- Ag6Zn (space group R-3m): r2SCAN meta-GGA formation energy 0.0 eV/atom
- interface of SrHfO₃ with LaScO₃, strained to LaScO₃ (001): a dielectric-dependent hybrid with spin–orbit coupling hole barrier from the first layer into the second -0.517 eV, calculated first layer's gap 6.402 eV, calculated second layer's gap 6.168 eV
- Na3Ca3InP4 (space group P63mc): r2SCAN meta-GGA bulk over shear modulus 2.31, longitudinal sound speed 4.94 km/s, transverse sound speed 2.59 km/s, mean sound speed 2.90 km/s, Debye temperature 297 K, minimum lattice thermal conductivity 0.67 W/(m K)
- RbTi2(PO4)3 (space group R-3c): r2SCAN+D4 lattice constant a 8.311 Å, lattice constant c 23.634 Å; vs lab value: a = 8.35, c = 23.43 Å (rhombohedral)
- HfSnS₄ (space group P2/m), at 600 kelvin: r2SCAN+rVV10 frequency below which heat is carried (50%) 36 cm-1, frequency below which heat is carried (90%) 114 cm-1
- FeNi₂Al₃ (space group P4/mmm): r2SCAN meta-GGA plasma frequency 4.57 eV, rms Fermi velocity 5.07 ×10⁵ m/s, resistivity times mean free path 12.2 ×10⁻¹⁶ Ω m², lowest plasma frequency 3.13 eV, highest plasma frequency 5.14 eV, resistivity times mean free path along best axis 9.64 ×10⁻¹⁶ Ω m²
- Tm₆Zn₂₃ (space group Fm-3m): r2SCAN meta-GGA permittivity at 633 nm (ε1) -5.3, permittivity at 633 nm (ε2) 25
- NaMoTl₂F₆ (space group Fm-3m), biaxially strained by +2% in the (111) plane, cell otherwise fixed: DFT-LDA largest spin moment on one atom 2.524 μB
- Hf₂CoSi₂ (space group C2/m): r2SCAN meta-GGA lattice constant a 9.768 Å, lattice constant b 3.846 Å, lattice constant c 9.314 Å
- ordered PbSe₀.₇₅S₀.₂₅ (space group Pm-3m): r2SCAN+rVV10 shear modulus 31 GPa, Young's modulus 79 GPa
- Sc₃InO₆ (space group Ibca), wavelength: 193, thickness: 1200, diameter: 40, bias: 3, gap: HSE06, bands: semilocal: AMSET (on r2SCAN's bands) mobility of electrons in the photodiode 136.7 cm²/(V s), mobility of holes in the photodiode 7.3 cm²/(V s)
- Sr₂CaIn₂As₄ (space group C2/m): r2SCAN+rVV10 nearest neighbours (In–As) 2.58 Å, nearest neighbours (Ca–As) 3.01 Å, nearest neighbours (Sr–As) 3.22 Å
- orthorhombic perovskite NaMgF₃(101) on cubic KMgF₃(100): r2SCAN+rVV10 with HSE06 band edges valence offset (film less substrate) -0.0798 eV, conduction offset (film less substrate) -0.268 eV
- fcc Cu(110) deposited on tetragonal AgInSe₂(110): r2SCAN+rVV10 shortest distance across 2.43 Å, interface dipole -0.262 eV
- ordered ZnTe₀.₅Se₀.₅ (space group R3m): r2SCAN+rVV10 shear modulus 27.0 GPa, Young's modulus 70.1 GPa, Poisson ratio 0.30, density 5.55 g/cm³, hydrostatic bulk modulus 58.5 GPa, universal anisotropy index 0.78
- Sr₂BiF₂ (space group I4/mmm): r2SCAN meta-GGA (remark: metallic, and in good metals electrons carry most of the heat) bulk over shear modulus 2.02, longitudinal sound speed 3.62 km/s, transverse sound speed 1.98 km/s, mean sound speed 2.21 km/s, Debye temperature 228 K, minimum lattice thermal conductivity 0.51 W/(m K)